{"compound": "RhTlF₆", "space_group": "R-3", "method": "PET-MAD-S 1.6+D3(BJ) (machine-learned potential)", "formation energy from the elements [eV per atom]": -1.92}
{"compound": "C₆H₄MoN₆O₈Zn₂", "space_group": "I-42m", "method": "r²SCAN+rVV10", "energy separation between the two highest valence bands [eV]": 0.00}
{"compound": "LaRu2Ga2C", "space_group": "P4/mmm", "method": "r2SCAN", "400–700 nm absorption cross section per volume of a sphere in water in the small-particle limit [μm²/μm³]": 18, "700–1350 nm absorption cross section per volume of a sphere in water in the small-particle limit [μm²/μm³]": 5.9}
{"compound": "MgCa₂TeO₆", "space_group": "C2/m", "method": "r2SCAN", "electron Fröhlich coupling constant": 2.51, "electron polaron binding energy Ep [meV]": 164, "e⁻ polaron eff. mass [m₀]": 0.92, "Frohlich coupling strength for holes": 5.07, "polaron binding energy Ep (holes) [meV]": 347, "⟨ħω_LO⟩ [meV]": 63}